{"formula": "La4Mg3Fe", "sg": "P4/mmm, tetragonal", "xc": "r²SCAN", "mean local plus induced spin moment per Fe atom [μ_B]": 2.09}
{"formula": "AuZn3", "sg": "Pm-3n", "xc": "r²SCAN", "5d orbital population per Au atom (occupied states)": 9.7, "occupied Au 5d band center relative to the Fermi level [eV]": -5.52, "3d orbital population per Zn atom (occupied states)": 10, "occupied Zn 3d band center relative to the Fermi level [eV]": -7.88}
{"formula": "TaNiB2", "sg": "Pnma, orthorhombic", "xc": "r²SCAN", "imaginary part of the dielectric constant due to interband transitions at 3 eV": 13, "imaginary part of the dielectric constant due to interband transitions at 5 eV": 10}
{"formula": "HgBeSe2", "sg": "I-42d, tetragonal", "case": "free carriers (electrons)", "xc": "HSE06 + spin-orbit coupling", "highest power factor normalised by the relaxation time at 900 K with a Seebeck coefficient of magnitude no less than 100 microvolts per K [×10¹⁰ W/(m K² s)]": 7.7}
{"formula": "Hg3BeSe4", "sg": "I-42m, tetragonal", "xc": "r2SCAN + spin-orbit coupling", "remark": "The undoped crystal's own electrons and holes change the coefficient by 10 μV/K or more up to 10¹⁹ per cm³ at 600 K and up to 10¹⁹ at 900 K, and the second set's often at heavier doping and lower temperature too. Those values, of which some even have their sign reversed, hang on the gap, and on giving electrons and holes the same relaxation time. r2SCAN usually makes a gap too narrow. HSE06 gives these bands a gap of 0.71 eV", "intrinsic Seebeck coefficient at 300 K [uV/K]": -354, "intrinsic Seebeck coefficient at 600 K [uV/K]": -184, "intrinsic Seebeck coefficient at 900 K [uV/K]": -131}
{"formula": "ZnGa12Al6", "sg": "R-3, rhombohedral", "xc": "r²SCAN", "imaginary part of the dielectric constant due to interband transitions at 0.5 eV": 329, "imaginary part of the dielectric constant due to interband transitions at 0.75 eV": 190, "imaginary part of the dielectric constant due to interband transitions at 1 eV": 119, "imaginary part of the dielectric constant due to interband transitions at 1.25 eV": 77, "imaginary part of the dielectric constant due to interband transitions at 1.5 eV": 48, "imaginary part of the dielectric constant due to interband transitions at 2 eV": 22}
{"formula": "P4/nmm LaOF(001) on Fm-3m Pd(100)", "xc": "r2SCAN+rVV10", "remark": "an idealized interface; this method failed its lab check", "inverse interface capacitance 1/Ci (ions frozen) [m²/F]": -1.0, "EOT adder in the frozen-ion approximation [Å]": -0.3}
{"formula": "Pbca PdS2(001)/Fm-3m LaN(100) heterojunction", "xc": "r2SCAN+rVV10 with HSE06 band edges", "hole barrier from the film into the substrate [eV]": -0.41, "electron barrier from the substrate into the film [eV]": -0.15}
{"formula": "Sc2CuZn", "sg": "Fm-3m, cubic", "xc": "r²SCAN", "density of states at the Fermi level [per eV per atom]": 0.69}
{"formula": "Ca3SiBr2", "sg": "Immm, orthorhombic", "xc": "r2SCAN+rVV10", "magnetic moment per atom [μ_B/atom]": 0.00}
{"formula": "MnNiF6", "sg": "R-3", "xc": "GGA-PBEsol", "enthalpy of formation [eV per atom]": -2.09}
{"formula": "B2 CoGa", "sg": "Pm-3m", "xc": "SevenNet-l3i5 (machine-learned potential)", "remark": "without LO-TO splitting", "highest-frequency Γ mode without LO–TO splitting [cm-1]": 239}
{"formula": "MgHg3Te4", "sg": "Pmn21", "xc": "r2SCAN+rVV10", "elastic constant C44 [GPa]": 10.5, "elastic constant C55 [GPa]": 10.4, "elastic constant C66 [GPa]": 11.2}
{"formula": "La2MnPd3As4", "sg": "P-4m2, tetragonal", "xc": "r²SCAN", "volume per atom [Å³/atom]": 19.9}
{"formula": "Au3Ga2Al", "sg": "Pmmn, orthorhombic", "xc": "r²SCAN", "absorption cross section per particle volume (C_abs/V) for a small sphere immersed in water, 400 to 700 nm [μm²/μm³]": 9.2, "absorption cross section per particle volume (C_abs/V) for a small sphere immersed in water, 700 to 1350 nm [μm²/μm³]": 3.6}
{"formula": "AgGa2Al", "sg": "P3m1, trigonal", "xc": "r²SCAN", "imaginary part of the dielectric constant due to interband transitions at 0.5 eV": 162, "imaginary part of the dielectric constant due to interband transitions at 0.75 eV": 127, "imaginary part of the dielectric constant due to interband transitions at 1 eV": 58, "imaginary part of the dielectric constant due to interband transitions at 1.25 eV": 47, "imaginary part of the dielectric constant due to interband transitions at 1.5 eV": 32, "imaginary part of the dielectric constant due to interband transitions at 2 eV": 19}